Calculated properties

CuCd2BSe4 (I-4, no. 82)
functional: r2SCAN+rVV10
conventional cell volume (Z = 2): 350.2 Å³
volume per atom: 21.89 Å³

La16In14SnRuO48 (P1, no. 1)
functional: r2SCANh
conventional cell volume (80 atoms): 1109 Å³

Au3BiSe4 (C2/m, no. 12)
functional: HSE06
conventional cell volume: 382.5 Å³
number of formula units Z: 2

CuIn4AlS8 (P-42m, no. 111)
functional: HSE06
conventional cell volume (Z = 1): 342.5 Å³
volume per atom: 24.46 Å³

Ba2Tl2O5 (Ima2, no. 46)
functional: PBEsol
conventional cell volume: 646.3 Å³
number of atoms in the cell: 36

TaNbCN (P-1, no. 2)
functional: r²SCAN
conventional cell volume (8 atoms): 88.46 Å³

CsYAs2S7 (C2)
functional: r2SCAN+rVV10
conventional cell volume: 619.7 Å³
number of atoms in the cell: 22
volume per atom: 28.17 Å³

Na2HgSnS3Te (Cm, no. 8)
functional: PBEsol
conventional cell volume (Z = 2): 431.9 Å³

Bi4SnTe4 (C2/m, no. 12)
functional: r²SCAN
conventional cell volume (Z = 2): 642.7 Å³
volume per atom: 35.71 Å³

BaAuSb (P6_3/mmc, no. 194)
functional: LDA
conventional cell volume: 175.5 Å³
number of atoms in the cell: 6
volume per atom: 29.25 Å³

LiMgCdIn (F-43m)
functional: r²SCAN
conventional cell volume: 324.2 Å³
number of atoms in the cell: 16

ordered Ba0.5Sr0.5AgP (P-3m1, no. 164)
functional: PET-OMAD-S (machine-learned potential)
conventional cell volume: 142.8 Å³
number of atoms in the cell: 6

LiRhS2 (P-3m1, no. 164)
functional: r2SCANh
conventional cell volume: 62.60 Å³
number of formula units Z: 1

hexagonal close-packed Tl
functional: r²SCAN
conventional cell volume (2 atoms): 60.50 Å³
volume per atom: 30.25 Å³

BaNiS2 (P4/nmm, no. 129)
functional: PET-MAD-S 1.6 (machine-learned potential)
conventional cell volume (8 atoms): 172.9 Å³

RuIr2NbO8 (Cmm2, no. 35)
functional: PBE
conventional cell volume (Z = 2): 268.3 Å³
volume per atom: 11.18 Å³